formula  space group  theory  result
Sr2CuAu2  C2/m  DFT-r2SCAN  DOS(EF) (with SOC) 0.47 per eV per atom
Mg-Pt-In compound Mg₁₁Pt₄In₉  #65  DFT-r2SCAN  DOS(EF) (with SOC) 0.32 per eV per atom
L10 MnIr  P4/mmm  DFT-r2SCAN  DOS(EF) (with SOC) 0.46 per eV per atom; cohesive energy including spin-orbit coupling 5.28 eV atom⁻¹
Sr-Au-Sn compound SrAu₂Sn  #62  DFT-r2SCAN  DOS(EF) (with SOC) 0.34 per eV per atom
scandium tin arsenide (Sc₂SnAs)  #63  DFT-r2SCAN  DOS(EF) (with SOC) 0.37 per eV per atom
magnesium hafnium sulfide (MgHf₂S₄)  #12  DFT-r2SCAN  DOS(EF) (with SOC) 0.36 per eV per atom; cohesive energy including spin-orbit coupling 5.31 eV atom⁻¹
Hf-Rh-Ga compound Hf₂RhGa₂  #12  DFT-r2SCAN  DOS(EF) (with SOC) 0.47 per eV per atom
Np-Fe-Al compound NpFe₄Al₈  #139  DFT-r2SCAN  DOS(EF) (with SOC) 0.47 per eV per atom
Ba-Sn compound Ba₅Sn₂  #72  DFT-r2SCAN  DOS(EF) (with SOC) 0.18 per eV per atom
NiRh2Te4  C2/m  DFT-r2SCAN  DOS(EF) (with SOC) 0.30 per eV per atom
Mg-Pd-Au compound Mg₅PdAu₆  #71  DFT-r2SCAN  DOS(EF) (with SOC) 0.30 per eV per atom
Mg-Ti-Ir-Pt compound MgTiIrPt  #119  DFT-r2SCAN  DOS(EF) (with SOC) 0.28 per eV per atom; cohesive energy including spin-orbit coupling 5.34 eV atom⁻¹
La-Ni-Sn compound LaNi₂Sn  #51  DFT-r2SCAN  DOS(EF) (with SOC) 0.77 per eV per atom
Y₇SbS₅  #63  DFT-r2SCAN  DOS(EF) (with SOC) 0.57 per eV per atom
potassium lead osmium oxide (KPb₂OsO₆)  #14  DFT-r2SCAN  DOS(EF) (with SOC) 0.18 per eV per atom
Ag-Au-Bi compound AgAuBi  #216  DFT-r2SCAN  DOS(EF) (with SOC) 0.36 per eV per atom